monoclinic HfZrO4(001) [ferroelectric hafnia (100)] grown on Ba2ZrS4(001) | r2SCAN+rVV10 with HSE06 band edges | valence band lineup (film measured from the substrate) -2.09 eV | conduction band lineup (film measured from the substrate) 2.26 eV
hexagonal CdSe(10-10) grown on La2O2Te(101) | r2SCAN+rVV10 with HSE06 band edges | valence band lineup (film measured from the substrate) -0.93 eV | conduction band lineup (film measured from the substrate) -2.09 eV
AlInP2(001) [zincblende (100)] grown on K2MgH4(001) | r2SCAN+rVV10 with HSE06 band edges | valence band lineup (film measured from the substrate) 1.33 eV | conduction band lineup (film measured from the substrate) -1.08 eV
MgO(100) grown on MgSe(100) | r2SCAN+rVV10 with HSE06 band edges | valence band lineup (film measured from the substrate) -1.57 eV | conduction band lineup (film measured from the substrate) 2.58 eV